Simulation summary

## Rb2Sc4O7 [P-31m]
DFT-r2SCAN results
linear pressure coefficient of Eg: 18.4 meV/GPa
calculated V(dE_g/dV): -1.98 eV
calculated volume deformation potential of the minimum direct band gap: -2.24 eV
bulk modulus of elasticity: 107 GPa

## Rb2Sn2O3 [R-3m, rhombohedral]
DFT-r2SCAN results
linear pressure coefficient of Eg: -112 meV/GPa
calculated V(dE_g/dV): 3.02 eV
calculated volume deformation potential of the minimum direct band gap: 3.02 eV
bulk modulus of elasticity: 26.9 GPa

## KCo(HCO2)3 (potassium cobalt formate) [P6_322, hexagonal]
r²SCAN+U results
linear pressure coefficient of Eg: -19.7 meV/GPa
calculated V(dE_g/dV): 0.66 eV
calculated volume deformation potential of the minimum direct band gap: 0.55 eV
d ln M/d ln V: 0.00
bulk modulus of elasticity: 33.2 GPa

## C30H24CdN4O8 [P-1]
r²SCAN+rVV10 results
linear pressure coefficient of Eg: -34.4 meV/GPa
calculated V(dE_g/dV): 0.43 eV
calculated volume deformation potential of the minimum direct band gap: 0.36 eV
bulk modulus of elasticity: 12.6 GPa

## Cs2RbPaSe4 [P2/m, monoclinic]
r²SCAN+rVV10 results
linear pressure coefficient of Eg: 22.2 meV/GPa
calculated V(dE_g/dV): -0.58 eV
calculated volume deformation potential of the minimum direct band gap: -0.43 eV
bulk modulus of elasticity: 26.1 GPa

## Sr4GaMoO8 [Cmmm]
r²SCAN+U results
linear pressure coefficient of Eg: 2.4 meV/GPa
calculated V(dE_g/dV): -0.32 eV
calculated volume deformation potential of the minimum direct band gap: -0.32 eV
d ln M/d ln V: 0.16
bulk modulus of elasticity: 133 GPa

## Al2SnOCl6 [P2_1/c, monoclinic]
r²SCAN+rVV10 results
linear pressure coefficient of Eg: -31.4 meV/GPa
calculated V(dE_g/dV): 0.38 eV
bulk modulus of elasticity: 12.1 GPa

## C14H21NO [P21]
r²SCAN+rVV10 results
linear pressure coefficient of Eg: -22.1 meV/GPa
calculated V(dE_g/dV): 0.26 eV
calculated volume deformation potential of the minimum direct band gap: 0.33 eV
bulk modulus of elasticity: 11.8 GPa